Simulation summary

The Li interstitial (Liᵢ) in F₃Y (P6₃/m, no. 176) (in the growth regime where the defect forms most readily) was studied in r²SCAN with HSE06 band edges (remark: further charges may be stable), where its formation energy E_f of the defect with charge +1 for a Fermi level at the top of the valence band equals -7.52 eV and its formation energy E_f of the defect with charge 0 for a Fermi level at the top of the valence band equals 1.27 eV.
Antisite Bi on the Se sublattice (Bi_{Se}) in Bi₂O₂Se (C2/c, no. 15) (in the growth regime where the defect forms most readily) was studied in r²SCAN+rVV10 with HSE06 band edges (remark: further charges may be stable), where its formation energy E_f of the defect with charge +3 for a Fermi level at the top of the valence band equals -2.21 eV, its formation energy E_f of the defect with charge +1 for a Fermi level at the top of the valence band equals 0.10 eV, its formation energy E_f of the defect with charge 0 for a Fermi level at the top of the valence band equals 1.50 eV and its formation energy E_f of the defect with charge -1 for a Fermi level at the top of the valence band equals 2.56 eV.
Within r²SCAN with HSE06 band edges, substitutional Tb on the Sr site (Tb_{Sr}) in O₉Sr₃W₂ (C2/c, no. 15) (4e position (0, 0.24, 0.25), grown under conditions most conducive to this defect) (remark: further charges may be stable) is found to have a formation energy E_f of the defect with charge +1 for a Fermi level at the top of the valence band of -2.61 eV and a formation energy E_f of the defect with charge 0 for a Fermi level at the top of the valence band of 0.96 eV.
Within r²SCAN with HSE06 band edges, substitutional Al on the Sn site (Al_{Sn}) in Cd₂GeP₄Sn (I4̄, no. 82) (in the growth regime where the defect forms most readily) is found to have a formation energy E_f of the defect with charge +1 for a Fermi level at the top of the valence band of 1.08 eV, a formation energy E_f of the defect with charge 0 for a Fermi level at the top of the valence band of 0.91 eV and a formation energy E_f of the defect with charge -1 for a Fermi level at the top of the valence band of 0.94 eV.
Within r²SCAN with HSE06 band edges, substitutional B on the Si site (B_{Si}) in HfRu₂Si (Fm3̄m, no. 225) (in the growth regime where the defect forms most readily) is found to have a formation energy E_f of the defect with charge 0 for a Fermi level at the top of the valence band of 2.52 eV and a formation energy E_f of the defect with charge -1 for a Fermi level at the top of the valence band of 2.52 eV.
Within r²SCAN with HSE06 band edges, S vacancy in HfS2 (Fd-3m) (in the growth that favours it most) (remark: further charges may be stable) is found to have a formation energy E_f of the defect with charge +2 for a Fermi level at the top of the valence band of -1.57 eV, a formation energy E_f of the defect with charge +1 for a Fermi level at the top of the valence band of -0.16 eV and a formation energy E_f of the defect with charge 0 for a Fermi level at the top of the valence band of 1.27 eV.
Within r²SCAN+rVV10 with HSE06 band edges, substitutional In on the Cd site (In_{Cd}) in CdSe₂Zn (P3m1, no. 156) (in the growth regime where the defect forms most readily) is found to have a formation energy E_f of the defect with charge +1 for a Fermi level at the top of the valence band of -1.17 eV and a formation energy E_f of the defect with charge 0 for a Fermi level at the top of the valence band of 0.57 eV.
Within r²SCAN with HSE06 band edges, antisite O on the F sublattice (O_{F}) in apatite-type FO₁₂Sr₅V₃ (in the growth regime where the defect forms most readily) is found to have a formation energy E_f of the defect with charge 0 for a Fermi level at the top of the valence band of 0.74 eV and a formation energy E_f of the defect with charge -1 for a Fermi level at the top of the valence band of 3.54 eV.